Calculated properties

WPtSe3 (R-3m, rhombohedral)
functional: r2SCAN+rVV10
unit cell volume (hexagonal axes): 650.1 Å³
number of atoms in the cell: 30

Ga3YO6 (R3, rhombohedral)
functional: DFT-r2SCAN
unit cell volume (hexagonal axes, 30 atoms): 318.9 Å³